GeLuV [I4/mmm, #139] | DFT (PBE) | total spin moment: 0.26 μB/formula unit
In2Ge2O7 [Fd-3m] | DFT (r2SCAN) | net magnetic moment: 0.00 μB/formula unit
Tl3CuZn2F9 [C2/m] | r²SCAN+U | total magnetic moment: 0.00 μB per formula unit
F2LiNbO2 [C2, #5] | r²SCAN+rVV10 | total spin moment: 0.00 μB per formula unit
MnO4Ra2 [Fmm2, #42] | DFT (r2SCAN) | magnetic moment: 0.00 μB/formula unit
HfMgO4Rb2 [P2/c, #13] | DFT (r2SCAN) | net moment per formula unit: 0.00 μB
F9Rb2SbSi [R3m, #160] | DFT (r2SCAN) | net moment: 0.00 μB/formula unit
AlFe8Ga2Zn [P-1, #2] | DFT (LDA) (remark: another spin order may be lower) | total spin moment: 18.53 μB per formula unit
O3RbSrV [Cmce, #64] | PBE+U | total spin moment: 0.00 μB/formula unit
CoCs4F12Fe3 [R-3m, #166] | PBE+U (remark: another spin order may be lower) | net magnetic moment: 9.0 μB/formula unit
CrMnO6Y2 [P21/c, #14] | r²SCAN+U | total magnetic moment: 0.00 μB per formula unit
F6LiPdZn [P42nm, #102] | DFT (r2SCAN) | magnetic moment: 1.00 μB/formula unit
BiO7Ti8 [Cmmm, #65] | DFT (r2SCAN) (remark: the magnetic order is undecided) | magnetic moment: 0.90 μB per formula unit
Cr2S3 [R-3c] | hybrid DFT (HSE06) | magnetic moment: 0.00 μB/formula unit
MgMo2Se6W [P-1, #2] | r²SCAN+rVV10 (remark: the magnetic order is undecided) | total magnetic moment: 0.22 μB/formula unit
ilmenite-type lithium tantalate | r²SCAN+U | magnetic moment: 0.00 μB/formula unit